* Hf2CrN3 in Immm: r2SCAN longest distance from Cr to its first shell of neighbours 2.240 Å